Calculated properties

We ran HSE06 with spin–orbit coupling on p-type conduction in HfTiO4 (hafnium titanate) [I41md] and found that its highest power factor over relaxation time (300 K) is 5.9 ×10¹⁰ W/(m K² s), its highest power factor over relaxation time (600 K) is 16 ×10¹⁰ W/(m K² s) and its highest power factor over relaxation time (900 K) is 30 ×10¹⁰ W/(m K² s).
When the Zr 3d photoelectron line of ZrW2 [Fd-3m] (reference: zirconium, in space group 194) is calculated with r²SCAN, the binding energy from the Fermi level is 178.75 eV, the binding energy shift is -0.05 eV, the initial state part of the shift is -0.34 eV and the screening part of the shift is 0.29 eV.
We ran r2SCAN+U shifted to the HSE06 gap on Gd3MoO7 [Pnma] and found that its refractive index at long wavelengths is 2.22, its electronic permittivity is 4.94, its refractive index at 589 nm is 2.28, its birefringence at long wavelengths is 0.113, its birefringence at 589 nm is 0.108 and its onset of direct absorption at 1 per μm is 1.92 eV.
When a statistically disordered mixed crystal of Zn0.875Pt0.125O [P63mc] is calculated with r²SCAN (remark: The cell didn't keep the structure that is given, since its atoms moved up to 1.1 Å from their sites, so its values are those of a distorted form), the mixing energy is 42.2 meV/atom, the interaction parameter is 0.771 eV per shared site, the net spin moment is 0.03 μB/atom, the density is 6.74 g/cm³ and the volume above Vegard's law is 0.8 %.
We ran r²SCAN on Hf4InAsN2 [P-6m2] and found that its permittivity at 633 nm (ε1) is 2.2 and its permittivity at 633 nm (ε2) is 20.
When Y4CoAg [F-43m] is calculated with r²SCAN, the states at the Fermi level per eV per atom of its element (Y 4d) is 1.14, the states at the Fermi level per eV per atom of its element (Co 3d) is 0.55 and the states at the Fermi level per eV per atom of its element (Ag 4d) is 0.043.
We ran r2SCAN+rVV10 on 1L-HfS2/W (100) (remark: the sheet didn't stay whole) and found that its unrelaxed work of separation is 2.49 J/m², its spacing is 1.94 Å, its work function of the contact is 4.20 eV and its change of vacuum level on adding the sheet is 0.912 eV.
When Ti2MnAl [P4/mmm] is calculated with r²SCAN, the reflectance (450 nm) is 61 %, the reflectance (550 nm) is 58 %, the reflectance (633 nm) is 55 % and the reflectance (650 nm) is 55 %.